DFT results

Within r²SCAN + spin-orbit coupling, free carriers (electrons) in ZrBa2Se2S2 [I4/mmm, tetragonal] (remark: The undoped crystal's own electrons and holes change the coefficient by 10 μV/K or more up to 10¹⁸ per cm³ at 600 K and up to 10¹⁹ at 900 K, and the second set's often at heavier doping and lower temperature too. Those values hang on the gap, and on giving electrons and holes the same relaxation time. r2SCAN usually makes a gap too narrow. HSE06 gives these bands a gap of 1.03 eV) is found to have a maximum PF/τ at 300 K of 7.0 ×10¹⁰ W/(m K² s), a maximum PF/τ at 600 K of 13 ×10¹⁰ W/(m K² s) and a maximum PF/τ at 900 K of 19 ×10¹⁰ W/(m K² s).
Free carriers (electrons) in MoP4 [C2/c, monoclinic] was studied in r²SCAN + spin-orbit coupling (remark: The undoped crystal's own electrons and holes change the coefficient by 10 μV/K or more up to 10²⁰ per cm³ at 300 K, up to 10²⁰ at 600 K and up to 10²¹ at 900 K, and the second set's often at heavier doping and lower temperature too. Those values hang on the overlap, and on giving electrons and holes the same relaxation time. r2SCAN can close a real gap. HSE06 gives these bands a gap of 0.03 eV), where its maximum PF/τ at 300 K equals 5.4 ×10¹⁰ W/(m K² s), its maximum PF/τ at 600 K equals 16 ×10¹⁰ W/(m K² s) and its maximum PF/τ at 900 K equals 25 ×10¹⁰ W/(m K² s).
Within HSE06 + spin-orbit coupling, free carriers (electrons) in Bi2Ba2O2S3 [C2/m, monoclinic] is found to have a maximum PF/τ at 300 K of 18 ×10¹⁰ W/(m K² s), a maximum PF/τ at 600 K of 30 ×10¹⁰ W/(m K² s) and a maximum PF/τ at 900 K of 37 ×10¹⁰ W/(m K² s).
Holes in HgZnSeS [R3m] was studied in HSE06 + spin-orbit coupling, where its maximum PF/τ at 300 K equals 10 ×10¹⁰ W/(m K² s), its maximum PF/τ at 600 K equals 34 ×10¹⁰ W/(m K² s) and its maximum PF/τ at 900 K equals 63 ×10¹⁰ W/(m K² s).
Hole transport in ordered Mg0.5Zn0.5Se [P-4m2, tetragonal] was studied in r²SCAN + spin-orbit coupling, where its maximum PF/τ at 300 K equals 8.5 ×10¹⁰ W/(m K² s), its maximum PF/τ at 600 K equals 29 ×10¹⁰ W/(m K² s) and its maximum PF/τ at 900 K equals 55 ×10¹⁰ W/(m K² s).
Hole transport in BeK4P2 [R-3m, rhombohedral] was studied in r²SCAN + spin-orbit coupling, where its maximum PF/τ at 300 K equals 17 ×10¹⁰ W/(m K² s), its maximum PF/τ at 600 K equals 19 ×10¹⁰ W/(m K² s) and its maximum PF/τ at 900 K equals 18 ×10¹⁰ W/(m K² s).
Free carriers (electrons) in ZnK2Te2 [Ibam, orthorhombic] was studied in HSE06 + spin-orbit coupling, where its maximum PF/τ at 300 K with a Seebeck coefficient of at least 100 μV/K in magnitude equals 5.4 ×10¹⁰ W/(m K² s) and its maximum PF/τ at 600 K with a Seebeck coefficient of at least 100 μV/K in magnitude equals 20 ×10¹⁰ W/(m K² s).
Within HSE06 + spin-orbit coupling, hole transport in In2ZnSe2S2 [P1, triclinic] is found to have a maximum PF/τ at 300 K of 8.1 ×10¹⁰ W/(m K² s), a maximum PF/τ at 600 K of 28 ×10¹⁰ W/(m K² s) and a maximum PF/τ at 900 K of 50 ×10¹⁰ W/(m K² s).
Hole transport in InN3O9 [Cc, monoclinic] was studied in r²SCAN + spin-orbit coupling (remark: The holes are so heavy that they may hop rather than move in bands, which the calculation assumes), where its maximum PF/τ at 300 K equals 6.4 ×10¹⁰ W/(m K² s), its maximum PF/τ at 600 K equals 5.1 ×10¹⁰ W/(m K² s) and its maximum PF/τ at 900 K equals 4.4 ×10¹⁰ W/(m K² s).
Within HSE06 + spin-orbit coupling, free carriers (electrons) in chalcopyrite InLiSe2 [I-42d, tetragonal] is found to have a maximum PF/τ at 300 K of 2.0 ×10¹⁰ W/(m K² s), a maximum PF/τ at 600 K of 5.3 ×10¹⁰ W/(m K² s) and a maximum PF/τ at 900 K of 9.2 ×10¹⁰ W/(m K² s).
Hole transport in MoS2 [P-6m2, hexagonal] was studied in r²SCAN + spin-orbit coupling, where its maximum PF/τ at 300 K equals 4.4 ×10¹⁰ W/(m K² s), its maximum PF/τ at 600 K equals 15 ×10¹⁰ W/(m K² s) and its maximum PF/τ at 900 K equals 32 ×10¹⁰ W/(m K² s).
Hole transport in BiGa3B4O12 [R32, rhombohedral] was studied in HSE06 + spin-orbit coupling, where its maximum PF/τ at 300 K equals 10 ×10¹⁰ W/(m K² s), its maximum PF/τ at 600 K equals 21 ×10¹⁰ W/(m K² s) and its maximum PF/τ at 900 K equals 28 ×10¹⁰ W/(m K² s).
Within HSE06 + spin-orbit coupling, electrons in thortveitite-type Sc2Ge2O7 [C2/m] is found to have a maximum PF/τ at 300 K of 6.6 ×10¹⁰ W/(m K² s), a maximum PF/τ at 600 K of 20 ×10¹⁰ W/(m K² s) and a maximum PF/τ at 900 K of 33 ×10¹⁰ W/(m K² s).
Hole transport in AgScC2O6 [C2/c, monoclinic] was studied in HSE06 + spin-orbit coupling (remark: The holes are so heavy that they may hop rather than move in bands, which the calculation assumes), where its maximum PF/τ at 300 K equals 8.1 ×10¹⁰ W/(m K² s), its maximum PF/τ at 600 K equals 7.9 ×10¹⁰ W/(m K² s) and its maximum PF/τ at 900 K equals 7.0 ×10¹⁰ W/(m K² s).
Within HSE06 + spin-orbit coupling, free carriers (electrons) in Sr3Ge2N2 [P2_1/m, monoclinic] is found to have a maximum PF/τ at 300 K of 0.082 ×10¹⁰ W/(m K² s), a maximum PF/τ at 600 K of 0.36 ×10¹⁰ W/(m K² s) and a maximum PF/τ at 900 K of 0.90 ×10¹⁰ W/(m K² s).
Free carriers (electrons) in CaZn3C4O12 [R32, rhombohedral] was studied in HSE06 + spin-orbit coupling, where its maximum PF/τ at 300 K equals 8.6 ×10¹⁰ W/(m K² s), its maximum PF/τ at 600 K equals 23 ×10¹⁰ W/(m K² s) and its maximum PF/τ at 900 K equals 34 ×10¹⁰ W/(m K² s).